With r2SCAN+rVV10, we obtain for NaInGeSe<sub>4</sub> (P2<sub>1</sub>/c) a net spin moment of 0.00 μB/atom.
Calculations on Ag<sub>2</sub>TaF<sub>8</sub> (C2/m) with DFT-r2SCAN yield a T<sub>MFA</sub> of 220 K and a Curie–Weiss θ of 219 K.
With DFT-r2SCAN, we obtain for Fe<sub>2</sub>Pt<sub>3</sub>Pd<sub>7</sub> (C2/m) ([010], [100] shear strain component = +1.8%) a calculated bandgap of 0.00 eV.
Calculations on IrAuSb<sub>4</sub> (P2<sub>1</sub>/c) with DFT-r2SCAN yield an Ir 5d orbital occupancy per atom of 8.1, a centre of gravity of the occupied Ir 5d states with respect to the Fermi energy of -2.84 eV, an Au 5d orbital occupancy per atom of 9.5, a centre of gravity of the occupied Au 5d states with respect to the Fermi energy of -5.34 eV, a Sb 5s orbital occupancy per atom of 1.7 and a centre of gravity of the occupied Sb 5s states with respect to the Fermi energy of -9.34 eV.
With DFT-r2SCAN, we obtain for Co<sub>79</sub>B<sub>21</sub> glass (at.%) (remark: a learned potential made the glass) a mass density (ρ) of 8.36 g cm⁻³.
Calculations on B2 NiAl (Pm-3m) with vdW-DF3-opt2 yield a bulk modulus B of 167 GPa. Experimentally, it has a bulk modulus of 166 GPa.
Calculations on Cu<sub>4</sub>Au<sub>3</sub>Ge (P4/mmm) with DFT-r2SCAN yield a smallest copper–copper separation d<sub>min</sub> of 2.60 angstrom, a first-neighbor distance r(Cu–Ge) of 2.61 angstrom and a first-neighbor distance r(Cu–Au) of 2.67 angstrom.
Calculations on a titanium-site vacancy next to oxygen-site fluorine in anatase titanium(IV) oxide with DFT-HSE06 (remark: the host may rearrange around F_O–v_Ti(+2); the host may rearrange around v_Ti(0)) yield a binding energy ((F<sub>O</sub>–V<sub>Ti</sub>)<sup>+2</sup> from F<sub>O</sub><sup>+1</sup> + V<sub>Ti</sub><sup>0</sup> + h⁺, energy released on pairing) of 0.80 eV.